Formula & Symmetry & Method & Result \\
\hline
TaGe2 & I4/mcm & DFT-PBEsol & conventional cell volume (12 atoms) 211.8 Å³ \\
TiNb6Au & Amm2 & DFT-PBEsol & unit cell volume 275.3 Å³; number of formula units Z 2 \\
Ag2Co3F8 & C2/m & r²SCAN+U & volume of the conventional unit cell 363.5 Å³; number of formula units Z 2 \\
ordered Cd0.5Zn0.5S0.5Se0.5 & P3m1 & Stillinger-Weber (force field) & unit-cell volume 281.0 Å³; number of atoms in the cell 12 \\